According to r²SCAN with HSE06 band edges, Tb on the K site in hexagonal K₂HfH₆ [#189] (host decomposition products as atomic reservoirs) has a formation energy ΔEf with the Fermi level at the center of the bandgap of 0.24 eV.
According to r²SCAN with HSE06 band edges, Cl on the O site in orthorhombic CaP₄O₁₁ [#64] (8f position, fractional coordinates 0, 0.13, 0.4, synthesis conditions most favouring the defect) has a formation energy ΔEf with the Fermi level at the center of the bandgap of 1.46 eV.
At the r²SCAN+rVV10 with HSE06 band edges level, Al on the In site in tetragonal Cu₂InAlTe₄ [#121] (in the growth limit that most favours this defect) shows a formation energy ΔEf with the Fermi level at the center of the bandgap of 0.07 eV.
At the r²SCAN+rVV10 with HSE06 band edges level, Zn on the Sn site in kesterite Ag₂ZnSnTe₄ (in the growth limit that most favours this defect) (remark: further charges may be stable) shows a formation energy ΔEf with the Fermi level at the center of the bandgap of 0.76 eV.
At the r²SCAN with HSE06 band edges level, S on the F site in orthorhombic PtF₄ [#43] (Wyckoff site 16b, x = 0.12, y = 0.09, z = 0.26, growth conditions minimizing the defect formation energy) shows a formation energy ΔEf with the Fermi level at the center of the bandgap of 2.65 eV.
At the r²SCAN with HSE06 band edges level, a native S interstitial in orthorhombic AgCu₂PS₄ [#31] (in the growth limit that most favours this defect) shows a formation energy ΔEf with the Fermi level at the center of the bandgap of 1.99 eV.
According to r²SCAN with HSE06 band edges, Li on the Ca site in rhombohedral Ca₄NiO₆ [#167] (lattice site 6a (0 0 0.25), host decomposition products as atomic reservoirs) has a formation energy ΔEf with the Fermi level at the center of the bandgap of 0.46 eV.
According to r²SCAN+rVV10 with HSE06 band edges, a Cd vacancy defect in orthorhombic HgCdS₂ [#33] (in the growth limit that most favours this defect) has a formation energy ΔEf with the Fermi level at the center of the bandgap of 1.67 eV.